* monoclinic Sb$_{3}$TeSe$_{6}$ (space group No. 11): r²SCAN+rVV10 mean atoms-in-molecules (AIM) charge on Sb 1.00 e, mean atoms-in-molecules (AIM) charge on Te 0.63 e, mean atoms-in-molecules (AIM) charge on Se -0.60 e
* orthorhombic Pd$_{2}$AgAs (space group No. 63): r²SCAN mean atoms-in-molecules (AIM) charge on Pd -0.13 e, mean atoms-in-molecules (AIM) charge on Ag 0.15 e, mean atoms-in-molecules (AIM) charge on As 0.10 e